Calculated properties

intermetallic ScMg₆Zn₆ in Immm, No. 71 was studied in r2SCAN, where its plasma frequency equals 4.80 eV, its rms Fermi velocity equals 7.71 ×10⁵ m/s, its resistivity times mean free path equals 17.8 ×10⁻¹⁶ Ω m², its lowest plasma frequency equals 3.96 eV, its highest plasma frequency equals 5.65 eV and its resistivity times mean free path along best axis equals 13.3 ×10⁻¹⁶ Ω m².
Within r2SCAN, intermetallic TaW₂ in P-3m1, No. 164 is found to have a plasma frequency of 7.01 eV, a rms Fermi velocity of 8.94 ×10⁵ m/s, a resistivity times mean free path of 9.39 ×10⁻¹⁶ Ω m², a lowest plasma frequency of 6.90 eV, a highest plasma frequency of 7.23 eV and a resistivity times mean free path along best axis of 8.96 ×10⁻¹⁶ Ω m².
intermetallic CaIrPtAl₂ in P4/nmm, No. 129 was studied in r2SCAN, where its plasma frequency equals 4.62 eV, its rms Fermi velocity equals 6.45 ×10⁵ m/s, its resistivity times mean free path equals 15.3 ×10⁻¹⁶ Ω m², its lowest plasma frequency equals 3.37 eV, its highest plasma frequency equals 5.13 eV and its resistivity times mean free path along best axis equals 12.3 ×10⁻¹⁶ Ω m².
Within r2SCAN, the calcium rhodium platinum boride CaRhPt₂B in P4/mmm, No. 123 is found to have a plasma frequency of 2.18 eV, a rms Fermi velocity of 5.72 ×10⁵ m/s, a resistivity times mean free path of 73.0 ×10⁻¹⁶ Ω m², a lowest plasma frequency of 1.82 eV, a highest plasma frequency of 2.77 eV and a resistivity times mean free path along best axis of 46.9 ×10⁻¹⁶ Ω m².
Within r2SCAN, Sc3Ni8Ir in R3m is found to have a plasma frequency of 2.30 eV, a rms Fermi velocity of 1.74 ×10⁵ m/s, a resistivity times mean free path of 19.4 ×10⁻¹⁶ Ω m², a lowest plasma frequency of 2.18 eV, a highest plasma frequency of 2.35 eV and a resistivity times mean free path along best axis of 18.8 ×10⁻¹⁶ Ω m².
MoMnP in Pnma was studied in r2SCAN, where its plasma frequency equals 2.55 eV, its rms Fermi velocity equals 2.72 ×10⁵ m/s, its resistivity times mean free path equals 22.4 ×10⁻¹⁶ Ω m², its lowest plasma frequency equals 1.97 eV, its highest plasma frequency equals 2.83 eV and its resistivity times mean free path along best axis equals 19.0 ×10⁻¹⁶ Ω m².
Within r2SCAN, intermetallic Hf₃Pd₂Zn in P4mm, No. 99 is found to have a plasma frequency of 3.17 eV, a rms Fermi velocity of 3.61 ×10⁵ m/s, a resistivity times mean free path of 19.3 ×10⁻¹⁶ Ω m², a lowest plasma frequency of 2.29 eV, a highest plasma frequency of 3.53 eV and a resistivity times mean free path along best axis of 16.1 ×10⁻¹⁶ Ω m².
Within r2SCAN, intermetallic LaPdCd in P-62m, No. 189 is found to have a plasma frequency of 3.31 eV, a rms Fermi velocity of 3.75 ×10⁵ m/s, a resistivity times mean free path of 18.2 ×10⁻¹⁶ Ω m², a lowest plasma frequency of 2.89 eV, a highest plasma frequency of 4.01 eV and a resistivity times mean free path along best axis of 12.2 ×10⁻¹⁶ Ω m².
Within r2SCAN, intermetallic Ti₄Ir₅Ga in P4/mmm, No. 123 is found to have a plasma frequency of 5.16 eV, a rms Fermi velocity of 4.51 ×10⁵ m/s, a resistivity times mean free path of 9.43 ×10⁻¹⁶ Ω m², a lowest plasma frequency of 5.08 eV, a highest plasma frequency of 5.31 eV and a resistivity times mean free path along best axis of 9.17 ×10⁻¹⁶ Ω m².
Within r2SCAN, intermetallic PtCuGa in C2/m, No. 12 is found to have a plasma frequency of 6.28 eV, a rms Fermi velocity of 8.86 ×10⁵ m/s, a resistivity times mean free path of 11.6 ×10⁻¹⁶ Ω m², a lowest plasma frequency of 5.64 eV, a highest plasma frequency of 6.89 eV and a resistivity times mean free path along best axis of 10.4 ×10⁻¹⁶ Ω m².
Within r2SCAN, intermetallic YPt₉Al₂ in P4/mmm, No. 123 is found to have a plasma frequency of 3.72 eV, a rms Fermi velocity of 3.63 ×10⁵ m/s, a resistivity times mean free path of 14.1 ×10⁻¹⁶ Ω m², a lowest plasma frequency of 2.90 eV, a highest plasma frequency of 4.07 eV and a resistivity times mean free path along best axis of 11.8 ×10⁻¹⁶ Ω m².
Au2MnAl in P4/mmm was studied in r2SCAN, where its plasma frequency equals 5.91 eV, its rms Fermi velocity equals 8.88 ×10⁵ m/s, its resistivity times mean free path equals 13.0 ×10⁻¹⁶ Ω m², its lowest plasma frequency equals 5.87 eV, its highest plasma frequency equals 5.98 eV and its resistivity times mean free path along best axis equals 13.0 ×10⁻¹⁶ Ω m².
Within r²SCAN+rVV10, the niobium iridium sulfide Nb₂IrS₆ in C2/m, No. 12 is found to have a plasma frequency of 2.15 eV, a rms Fermi velocity of 4.66 ×10⁵ m/s, a resistivity times mean free path of 49.4 ×10⁻¹⁶ Ω m², a lowest plasma frequency of 0.32 eV, a highest plasma frequency of 3.69 eV and a resistivity times mean free path along best axis of 16.9 ×10⁻¹⁶ Ω m².
Within r2SCAN, the barium gold aluminum silicide Ba₂Au₂Al₆Si₃ in I4mm, No. 107 is found to have a plasma frequency of 3.18 eV, a rms Fermi velocity of 5.04 ×10⁵ m/s, a resistivity times mean free path of 26.7 ×10⁻¹⁶ Ω m², a lowest plasma frequency of 1.81 eV, a highest plasma frequency of 3.68 eV and a resistivity times mean free path along best axis of 20.2 ×10⁻¹⁶ Ω m².
BaIrB in Cmce was studied in r2SCAN, where its plasma frequency equals 2.47 eV, its rms Fermi velocity equals 3.87 ×10⁵ m/s, its resistivity times mean free path equals 33.5 ×10⁻¹⁶ Ω m², its lowest plasma frequency equals 1.67 eV, its highest plasma frequency equals 2.84 eV and its resistivity times mean free path along best axis equals 28.3 ×10⁻¹⁶ Ω m².
Ca₄SbAs₂ in I-42d, No. 122 was studied in r²SCAN+rVV10, where its plasma frequency equals 1.95 eV, its rms Fermi velocity equals 2.25 ×10⁵ m/s, its resistivity times mean free path equals 33.4 ×10⁻¹⁶ Ω m², its lowest plasma frequency equals 1.94 eV, its highest plasma frequency equals 1.96 eV and its resistivity times mean free path along best axis equals 33.3 ×10⁻¹⁶ Ω m².
Within r2SCAN, intermetallic Y₄Pt₂Zn₅ in P2/m, No. 10 is found to have a plasma frequency of 3.78 eV, a rms Fermi velocity of 4.36 ×10⁵ m/s, a resistivity times mean free path of 16.4 ×10⁻¹⁶ Ω m², a lowest plasma frequency of 3.27 eV, a highest plasma frequency of 4.37 eV and a resistivity times mean free path along best axis of 13.0 ×10⁻¹⁶ Ω m².
intermetallic TiV₂Al in F-43m, No. 216 was studied in r2SCAN, where its plasma frequency equals 3.22 eV, its rms Fermi velocity equals 2.72 ×10⁵ m/s, its resistivity times mean free path equals 13.6 ×10⁻¹⁶ Ω m² and its spin polarisation of current equals -9 %.
Within r2SCAN, intermetallic CrNiRhPt in Pmmm, No. 47 is found to have a plasma frequency of 5.61 eV, a rms Fermi velocity of 3.88 ×10⁵ m/s, a resistivity times mean free path of 6.85 ×10⁻¹⁶ Ω m², a lowest plasma frequency of 5.20 eV, a highest plasma frequency of 5.84 eV and a resistivity times mean free path along best axis of 6.55 ×10⁻¹⁶ Ω m².
the manganese palladium telluride Mn₃Pd₁₂Te in P4/mmm, No. 123 was studied in r2SCAN, where its plasma frequency equals 3.48 eV, its rms Fermi velocity equals 3.26 ×10⁵ m/s, its resistivity times mean free path equals 16.4 ×10⁻¹⁶ Ω m², its lowest plasma frequency equals 2.76 eV, its highest plasma frequency equals 3.79 eV and its resistivity times mean free path along best axis equals 14.0 ×10⁻¹⁶ Ω m².
Within r2SCAN, the lanthanum scandium platinum silicide La₂ScPt₃Si₄ in P-4m2, No. 115 is found to have a plasma frequency of 3.59 eV, a rms Fermi velocity of 4.91 ×10⁵ m/s, a resistivity times mean free path of 19.6 ×10⁻¹⁶ Ω m², a lowest plasma frequency of 1.88 eV, a highest plasma frequency of 4.20 eV and a resistivity times mean free path along best axis of 14.7 ×10⁻¹⁶ Ω m².
intermetallic Ba₂PdPt₄Ga₃ in P-4m2, No. 115 was studied in r2SCAN, where its plasma frequency equals 3.97 eV, its rms Fermi velocity equals 5.53 ×10⁵ m/s, its resistivity times mean free path equals 18.6 ×10⁻¹⁶ Ω m², its lowest plasma frequency equals 2.07 eV, its highest plasma frequency equals 4.63 eV and its resistivity times mean free path along best axis equals 14.1 ×10⁻¹⁶ Ω m².
Within r2SCAN, intermetallic NiRhZnSn in F-43m, No. 216 is found to have a plasma frequency of 6.29 eV, a rms Fermi velocity of 6.03 ×10⁵ m/s and a resistivity times mean free path of 8.03 ×10⁻¹⁶ Ω m².
intermetallic In₂Ga₃ in Fdd2, No. 43 was studied in r2SCAN, where its plasma frequency equals 6.29 eV, its rms Fermi velocity equals 9.24 ×10⁵ m/s, its resistivity times mean free path equals 12.4 ×10⁻¹⁶ Ω m², its lowest plasma frequency equals 5.72 eV, its highest plasma frequency equals 7.16 eV and its resistivity times mean free path along best axis equals 10.2 ×10⁻¹⁶ Ω m².